Calculated properties

- ZnTi2N (space group P6_3/mmc, no. 194): r2SCAN ρλ along the worst axis 26.9 ×10⁻¹⁶ Ω m²